Computed values

Task: estimate the r2SCAN+rVV10 result for orthorhombic HgBr₂·H₂O (space group Cmc2₁).
Answer: conduction-band effective mass along a 0.16 m0, conduction-band effective mass along c 1.0 m0 and electron effective mass me* along the b direction 1.1 m0

Q: What does PET-OMat-S (machine-learned potential) give for monoclinic HgZn₂CdSSe₃ (space group Cm) ((001) biaxial strain, ε = -1.5%)?
A: The lowest ω_opt(Γ) (< 0 if imaginary) is 24.94 cm-1.

Q: What does r2SCAN+rVV10 give for monoclinic Cs₃PmBi₂Te₆ (cesium promethium bismuth telluride) (space group C2/m)?
A: The minimum Bi–Te interatomic distance is 3.16 angstrom, the minimum Pm–Te interatomic distance is 3.18 angstrom and the minimum Cs–Te interatomic distance is 3.78 angstrom.

Q: What does r2SCAN give for orthorhombic Ti-Pd-Zn compound Ti₃PdZn₂ (space group Pmmm)?
A: The Vzz at the Pd nucleus is 1.86 ×10²¹ V/m², the EFG asymmetry parameter η at the Pd site is 0.38, the size of the Pd NMR quadrupolar coupling CQ is 29.7 MHz, the position of the highest-frequency peak in the palladium NQR spectrum is 8.66 MHz, the Vzz at the Zn nucleus is -4.82 ×10²¹ V/m² and the EFG asymmetry parameter η at the Zn site is 0.07.